Compound & Symmetry & Theory & Optical absorption per unit volume of a small spherical particle in water between 400 and 700 nm [μm²/μm³] & Optical absorption per unit volume of a small spherical particle in water between 700 and 1350 nm [μm²/μm³] \\
\hline
TaNb$_2$V & P4/mmm & r2SCAN & 13 & 4.4 \\
Mg2Ag8Ga & C2/m & r2SCAN & 20 & 1.5 \\
Ca$_5$YSe$_6$ & C2/m & r2SCAN+rVV10 & 0.87 & 16 \\
Y$_2$CuZn & P4/mmm & r2SCAN & 21 & 8.2 \\